First-principles data

crystal & space group & method & Drude plasma energy ħΩ_p [eV] & Fermi velocity v$_{F}$ (rms) [×10⁵ m/s] & ρλ [×10⁻¹⁶ Ω m²] & minimum plasma energy ħω_p [eV] & Drude plasma energy (maximum over directions) [eV] & ρλ product along the best axis [×10⁻¹⁶ Ω m²] \\
\hline
V3Ru & Cmcm & r2SCAN & 4.87 & 4.90 & 11.1 & 4.38 & 5.13 & 10.0 \\
La$_{4}$AsP$_{2}$O & Cmcm & r2SCAN+rVV10 & 2.11 & 3.34 & 39.4 & 0.92 & 2.81 & 22.8 \\